Computed values

Se36 Sn1 W17 (space group #187)
functional: r²SCAN+rVV10
volume of the unit cell (Z = 1): 1134 Å³